Computed values

| Compound | Symmetry | Method | Maximum acousto-optic figure of merit M_2 for longitudinal waves [10⁻¹⁵ s³/kg] | Maximum Brillouin figure of merit n⁷p²/(ρv) [10⁻⁹ m² s/kg] | Pressure coefficient of the mean refractive index [10⁻³ per GPa] | Maximum stress-optic coefficient [per TPa] |
|---|---|---|---|---|---|---|
| MoAg₂O₄ | Fd-3m, No. 227 | r²SCAN | 35.43 | 626.6 | 15.75 | 41.45 |
| Mg2GaSbN4 | Pmn21 | r2SCAN+rVV10 | 4.59 | 150.9 | -4.73 | 4.40 |